Computed values

InHg2AgTe4 (I-42m, no. 121), temperature: 300 by Boltzmann equation in the hybrid HSE06+D3 => average κL at room temperature (HSE06, BTE) 0.933 W/m·K, lowest directional lattice thermal conductivity at room temperature from the Boltzmann transport equation with HSE06 0.80 W/m·K, ratio of maximum to minimum directional lattice thermal conductivity at room temperature from the Boltzmann transport equation with HSE06 1.26, mode-averaged relative phonon linewidth ⟨Γ/ω⟩ (HSE06 + BTE, 300 K) 4.07 %, wave-like tunneling fraction of κL at room temperature from the Boltzmann transport equation with HSE06 8.68 %
TaSbO4 (P-1, no. 2), temperature: 300 by Boltzmann equation in the hybrid HSE06 => average κL at room temperature (HSE06, BTE) 1.44 W/m·K, lowest directional lattice thermal conductivity at room temperature from the Boltzmann transport equation with HSE06 1.28 W/m·K, ratio of maximum to minimum directional lattice thermal conductivity at room temperature from the Boltzmann transport equation with HSE06 1.24, mode-averaged relative phonon linewidth ⟨Γ/ω⟩ (HSE06 + BTE, 300 K) 7.59 %, wave-like tunneling fraction of κL at room temperature from the Boltzmann transport equation with HSE06 45.39 %
bunsenite (nickel oxide), temperature: 300 by Boltzmann equation in the hybrid HSE06 (remark: without scattering by spins) => average κL at room temperature (HSE06, BTE) 39.92 W/m·K, lowest directional lattice thermal conductivity at room temperature from the Boltzmann transport equation with HSE06 39.92 W/m·K, ratio of maximum to minimum directional lattice thermal conductivity at room temperature from the Boltzmann transport equation with HSE06 1.00; vs observed: thermal conductivity = 45 W/(m K) (298 K)
Ba4Ga5AlO12Te (I-4), temperature: 300 by Boltzmann equation in the hybrid HSE06 => average κL at room temperature (HSE06, BTE) 1.72 W/m·K, lowest directional lattice thermal conductivity at room temperature from the Boltzmann transport equation with HSE06 1.71 W/m·K, ratio of maximum to minimum directional lattice thermal conductivity at room temperature from the Boltzmann transport equation with HSE06 1.01, HSE06 average phonon linewidth-to-frequency ratio at room temperature 3.6 %, wave-like tunneling fraction of κL at room temperature from the Boltzmann transport equation with HSE06 19.81 %